Computed values

| compound | space group | theory | result |
|---|---|---|---|
| monoclinic ordered Sc0.5In0.5N | Pm | r2SCAN | unit cell volume (80 atoms) 1072 Å³ |
| hexagonal CaMg6Lu | P-6m2 | PBEsol | unit cell volume (Z = 1) 198.7 Å³ |
| monoclinic MoRuGe4 | P21/m | PET-MAD-S 1.6 (machine-learned potential) | unit cell volume 185.5 Å³; number of atoms in the cell 12 |
| orthorhombic Ir5Pt | Cmmm | HSE06 | unit cell volume (12 atoms) 170.0 Å³ |